First-principles data

double perovskite Ba2YSbO6 (Fm-3m)
functional: HSE
calculated smallest direct gap: 5.755 eV